Calculated properties

Li2YIn (Fm-3m, no. 225) by r2SCAN => Re εr at 633 nm wavelength 8.2, imaginary part of the dielectric function at 633 nm 14
CaMg4 (Immm, no. 71) by r2SCAN => Re εr at 633 nm wavelength -20, imaginary part of the dielectric function at 633 nm 15